Computed values

Formula, Functional, Electronic permittivity, Ionic permittivity, Refractive index, Birefringence, Reflectance below the gap, Electronic polarisability [Å³ per formula unit]
lanarkite-type Pb2O5Se, r²SCAN, 4.09, 21.6, 2.02, 0.101, 0.114, 16.1